DFT results

Calculations on Fr₂PuO₅ [P4/mmm] with r²SCAN+U yield an E_above_hull of 89 meV per atom, a Fermi-level density of states of 0.48 per eV per atom, a band-structure Sommerfeld coefficient γ_band of 9.04 mJ/(mol K²), a D_calc of 6.32 g/cm^3 and a density of states at the Fermi level with spin-orbit coupling of 0.31 per eV per atom.

With DFT (r2SCAN), we obtain for BaSrAuGeSi₂ [Fmmm] an E_above_hull of 17 meV per atom, an atomisation energy per atom of 4.09 eV/atom, a Fermi-level density of states of 0.13 per eV per atom, a band-structure Sommerfeld coefficient γ_band of 1.80 mJ/(mol K²), a D_calc of 5.98 g/cm^3 and a heat of formation with spin-orbit effects included of -0.693 eV/atom.

With DFT (r2SCAN), we obtain for Y3FeGa3Ge2 [P-62m] an E_above_hull of 60 meV per atom, an atomisation energy per atom of 4.38 eV/atom, a Fermi-level density of states of 0.18 per eV per atom, a band-structure Sommerfeld coefficient γ_band of 3.69 mJ/(mol K²) and a D_calc of 6.43 g/cm^3.

With DFT (r2SCAN), we obtain for La₇Y₃ [Immm] an E_above_hull of 57 meV per atom, an atomisation energy per atom of 3.93 eV/atom, a Fermi-level density of states of 1.43 per eV per atom, a band-structure Sommerfeld coefficient γ_band of 33.6 mJ/(mol K²) and a D_calc of 5.56 g/cm^3.

Calculations on Y6RuTe2 [P-62m] with r²SCAN+rVV10 yield an E_above_hull of 1 meV per atom, an atomisation energy per atom of 5.03 eV/atom, a Fermi-level density of states of 0.80 per eV per atom, a band-structure Sommerfeld coefficient γ_band of 16.92 mJ/(mol K²), a D_calc of 6.16 g/cm^3 and a heat of formation with spin-orbit effects included of -0.830 eV/atom.

Calculations on Nb₂AlB₆ [P6/mmm] with r²SCAN, harmonic yield an upper edge divided by lower edge of the lowest-frequency gap in the r2SCAN phonon spectrum (set to 1 without a gap) of 1.03, a vibrational zero-point energy at the r²SCAN level of 92.5 meV per atom and a r2SCAN vibrational entropy at 298 K of 113.4 J/(mol K).

With r²SCAN+rVV10, we obtain for BaAg2SiTe2Se2 [C2] a phonon entropy at 50 K of 84.0 J/(mol K), a phonon entropy at 100 K of 173.6 J/(mol K), a phonon entropy at 200 K of 289.6 J/(mol K), a phonon entropy at 298 K of 364.0 J/(mol K), a phonon entropy at 600 K of 500.0 J/(mol K) and a phonon entropy at 1000 K of 600.8 J/(mol K).

Calculations on glassy 56.5SiO₂-30.5SrO-13Al₂O₃ (mol%) with r²SCAN+rVV10 (remark: a learned potential made the glass) yield a vibrational entropy at 300 K of 2.06 k_B per atom and a vibrational zero-point energy of 89.4 meV per atom.

Calculations on NbMo₃ [P4/mmm] with DFT (r2SCAN) yield an entropy at 298.15 K of 112.60 J/(mol K).

Calculations on the Pd₃Ni₇ (1 0 0) surface [C2/m] (12.7 Å thick film) with PBEsol+DMFT yield a Sommerfeld constant of 248.9 mJ/(mol K²).

With DFT (r2SCAN), we obtain for CrFe2PtN [P4/mmm] an E_above_hull of 180 meV per atom, an atomisation energy per atom of 4.97 eV/atom, a Fermi-level density of states of 0.47 per eV per atom, a band-structure Sommerfeld coefficient γ_band of 5.60 mJ/(mol K²), a D_calc of 10.46 g/cm^3 and a heat of formation with spin-orbit effects included of -0.308 eV/atom.

With PBEsol+DMFT, we obtain for Mg₃Rh₂CuIn₃ [P6̄2m] a Sommerfeld constant of 10.098 mJ/(mol K²).

Calculations on amorphous Hf90Al10 oxide with r²SCAN+rVV10 (remark: a learned potential made the glass) yield a vibrational entropy at 300 K of 2.39 k_B per atom and a vibrational zero-point energy of 69.4 meV per atom.

With r²SCAN+rVV10, we obtain for amorphous Ta16Zr15La5Te64 oxide (remark: a learned potential made the glass) a vibrational entropy at 300 K of 2.77 k_B per atom and a vibrational zero-point energy of 63.9 meV per atom.

With PBEsol+DMFT, we obtain for V₂WMo₂ [R3̄m] a Sommerfeld constant of 8.080 mJ/(mol K²).

Calculations on Ba6GaBr5 [C2/m] with r²SCAN+rVV10 yield an E_above_hull of 6 meV per atom, an atomisation energy per atom of 3.67 eV/atom, a Fermi-level density of states of 0.40 per eV per atom, a band-structure Sommerfeld coefficient γ_band of 11.3 mJ/(mol K²) and a D_calc of 4.81 g/cm^3.